Simulation summary

Crystal; Symmetry; System; Functional; Remark; Result; measured
3C-SiC; F-43m; interstitial Pt; HSE; further charges may be stable; "ε(2+/+) − Ev 0.84 eV; Ec − ε(2+/+) 1.39 eV; ε(+/0) − Ev 1.20 eV; Ec − ε(+/0) 1.03 eV"; -
Sc-Pd-Au compound Sc₂Pd₈Au; C2/m; -; r²SCAN; -; "σ_abs/V for a small spherical nanoparticle in water at λ = 400–700 nm 15 μm²/μm³; σ_abs/V for a small spherical nanoparticle in water at λ = 700–1350 nm 5.0 μm²/μm³"; -
barium platinum silicide (Ba₂PtSi); Amm2; -; optB86b-vdW; doubtful: it includes the strain energy of another functional's geometry; E_f -0.69 eV/atom; -
thulium nickel phosphide (TmNi₄P₂); P4₂/mnm; -; r²SCAN; -; "hyperbolic bandwidth 0.00 eV; mean imaginary part of the interband dielectric function from 800 to 2500 nm 41"; -
Ba₉Ge₄O(1 0 0); I4/m; terminated by Ge over Ba, from the bulk band edges; HSE; -; CBM depth below vacuum 2.35 eV; -
alpha-arsenic triselenide; -; -; r2SCAN+rVV10; -; "valence band DOS mass 1.9 m_0; effective valence band density of states (300 K) 6.6e+19 cm^-3; energy offset between the first and second valence bands 0.16 eV"; -
manganese niobium oxide (MnNbO₄); I-4m2; -; r2SCAN+U; -; "Vzz at the Mn nucleus -4.20 ×10²¹ V/m²; quadrupole asymmetry parameter for manganese 0.00; absolute value of the nuclear quadrupole coupling constant of manganese 33.5 MHz; highest Mn NQR frequency 10.0 MHz; Vzz at the Nb nucleus 4.32 ×10²¹ V/m²; quadrupole asymmetry parameter for niobium 0.00"; -
HfZrPd4Zn2; P4/mmm; -; r²SCAN; -; "bare Drude plasma energy 5.32 eV; first (lowest) plasmon energy 12.86 eV; plasmonic figure of merit −ε′/ε″ at 633 nm 0.05; fraction of incident sunlight absorbed by an opaque specimen 39 %; light transmittance τv of a 10 nm layer 47 %; hyperbolic bandwidth 0.00 eV"; -
V₃OF₁₁; P-1; -; r2SCAN+U+rVV10; -; total magnetic moment per atom 0.00 μ_B/atom; -
Mg-Zr-Au compound Mg₅ZrAu₆; Immm; -; r²SCAN; -; "bare Drude plasma energy 5.18 eV; minimum unscreened plasma energy over polarizations 4.23 eV; first (lowest) plasmon energy 9.67 eV; plasmonic figure of merit −ε′/ε″ at 633 nm 1.0; fraction of incident sunlight absorbed by an opaque specimen 25 %; light transmittance τv of a 10 nm layer 25 %"; -
hexagonal lithium phosphide; P6₃/mmc; Si_P, under the most favorable growth conditions for the defect; r2SCAN with HSE06 band edges; -; defect formation enthalpy with the Fermi energy at midgap 0.93 eV; -
silver indium gallium sulfide (Ag₂InGaS₄); I-4; n-type carriers; r2SCAN + spin-orbit coupling; -; "Seebeck coefficient α for a doping density of 1e+18/cm³ at 600 K -356 μV/K; Seebeck coefficient α for a doping density of 1e+19/cm³ at 600 K -173 μV/K; Seebeck coefficient α for a doping density of 1e+20/cm³ at 600 K -56 μV/K"; -
titanium tungsten germanide (TiWGe); P4/nmm; -; GGA-PBEsol; -; E_f -0.07 eV/atom; -
Cu3NbTe3S; R3m; -; r2SCAN+rVV10; -; "3d orbital population per Cu atom (occupied states) 9.7; DOS-weighted average of E − E_VBM over occupied Cu 3d states -2.67 eV; 4d orbital population per Nb atom (occupied states) 4.3; DOS-weighted average of E − E_VBM over occupied Nb 4d states -3.06 eV; 5s orbital population per Te atom (occupied states) 1.8; DOS-weighted average of E − E_VBM over occupied Te 5s states -11.47 eV"; -
AcSbF₈; P2₁/m; -; r2SCAN + spin-orbit coupling; -; r2SCAN band gap with spin-orbit coupling 4.77 eV; -
MnFeN2; I-42d; -; r²SCAN; -; "Curie temperature TC 1090 K; TMF 1550 K; Weiss constant θ -1830 K; magnon bandwidth W 487 meV"; -
platinum germanide (Pt₃Ge); Cmcm; -; r²SCAN; -; shortest Pt–Ge bond length 2.36 Å; -
euclase (BeAlSiO₄(OH)); -; -; PBE0; -; "G_iso 99.8 GPa; isotropic Young's modulus 247 GPa; isotropic transverse contraction ratio 0.238; C11 292 GPa; C12 86.1 GPa; C13 104 GPa"; -
thallium molybdenum fluoride (Tl₂MoF₅); C2/c; -; r2SCAN+U; -; "2p orbital population per F atom (occupied states) 5.6; DOS-weighted average of E − E_VBM over occupied F 2p states -4.33 eV"; -
protactinium plutonium sulfide (Pa₂Pu₂S₇); Cm; -; r²SCAN; -; "shortest Pa–S bond length 2.72 Å; shortest Pu–S bond length 2.78 Å"; -
calcium platinum oxide (CaPt₃O₄); Pm-3n; -; r²SCAN; -; mean atomic volume 12.2 Å3/atom; -
beta-antimony tetroxide; -; at 600 kelvin; r²SCAN; -; "κL ∥ a (within one 100 nm grain) 3.9 W/(m K); b-axis lattice thermal conductivity of a single 100 nm grain 2.9 W/(m K); single-grain lattice thermal conductivity κl (c axis, 100 nm grain) 4.2 W/(m K)"; -
V-Pt-Al compound VPt₂Al₄; R-3m; -; r²SCAN; -; "CIE 1976 lightness 69; CIELAB a* (+ red, − green) -3; b* (CIELAB color) 0.00; colour coordinate C* (CIELAB) 3"; -
baddeleyite-type hafnium oxide; -; C_O-Sr_Hf; HSE; the host may rearrange around C_O–Sr_Hf(+1); binding energy (isolated defects minus complex) for (C_O–Sr_Hf)• from C_O••• + Sr_Hf′′ 2.09 eV; -
orthorhombic copper(II) sulfide; Cmcm; -; r2SCAN + spin-orbit coupling; The undoped crystal's own electrons and holes change the coefficient by 10 μV/K or more up to 10²¹ per cm³ at 300 K, up to 10²¹ at 600 K and up to 10²¹ at 900 K, and the second set's often at heavier doping and lower temperature too. Those values hang on the overlap, and on giving electrons and holes the same relaxation time. r2SCAN can close a real gap. HSE06 gives these bands no gap; "Sa (undoped, 300 K) 8 μV/K; Sa (undoped, 600 K) 16 μV/K; Sa (undoped, 900 K) 24 μV/K; Seebeck coefficient Sb of the undoped material at room temperature 8 μV/K; Seebeck coefficient Sb of the undoped material at 600 K 16 μV/K; Seebeck coefficient Sb of the undoped material at 900 K 23 μV/K"; -
Zr-Co-In compound Zr₄Co₃In₁₆; P4/mmm; -; r²SCAN; -; ρ × λ (worst axis) 34.7 ×10⁻¹⁶ Ω m²; -
Na₂Mn(SO₄)₂·2H₂O; P2₁/c; -; r2SCAN+U; -; "formation energy relative to the convex hull 0.0 meV per atom; density 2.77 g cm⁻³"; density = 2.824 g/cm³ (pycnometry)
Ga₂Al₃PSb₄; R3m; under +3% shear between [0001] and [11-20]; GGA-PBEsol; -; lowest q = 0 optical phonon frequency ν_opt (minus sign if imaginary) 35.27 cm-1; -
GaB₄P₄Sb; Imm2; -; PET-OMAD-S (machine-learned potential); -; lowest q = 0 optical phonon frequency ν_opt (minus sign if imaginary) 90.94 cm-1; -
Ca2Nb3Ge4; P21/c; -; r²SCAN; -; "shortest Nb–Ge bond length 2.59 Å; distance between nearest germanium atoms 2.61 Å; shortest Ca–Ge bond length 2.88 Å"; -
PbO₂ (lead dioxide); Pnnm; (0 0 1) facet, d_slab = 8.5 Å; r²SCAN; -; surface energy 1.38 J/m²; -
TeP₂O₆F₂; P-3; (0001) in-plane biaxial strain of +0.5%; r2SCAN+D4; -; calculated energy gap 4.26 eV; -